First-principles data

Within PBEsol, the Sc-Ni-In-Sn compound Sc2NiIn2Sn4 (space group Cmmm) is found to have a unit-cell volume of 388.5 Å³, a number of atoms in the cell of 18 and a volume per atom of 21.58 Å³.